Calculated properties

Crystal & Space group & Case & Method & Remark & Result \\
\hline
orthorhombic BiNi$_2$ & Pmma & - & r²SCAN+rVV10 & - & formation energy from the elements 0.05 eV/atom \\
cubic double perovskite Ba$_2$GdO$_6$Ru & - & - & r²SCAN & - & convex hull distance ΔE$_{hull}$ 0.0 meV atom⁻¹; cohesive energy per atom 5.85 eV/atom; volumetric mass density 7.04 g cm⁻³ \\
4H-Ag & - & (0001)-plane biaxial strain: +1% & optB88-vdW & without LO-TO splitting & top zone-centre optical mode 183 cm-1 \\
rhombohedral Fe$_3$GeMo$_2$ & R$\bar{3}$m & - & r²SCAN+SOC & - & m$_{orb}$(Mo) for M ∥ c -0.005 Bohr magnetons; m$_{orb}$(Ge) for M ∥ c 0.003 Bohr magnetons; Mo orbital moment for magnetization along the a axis -0.002 Bohr magnetons \\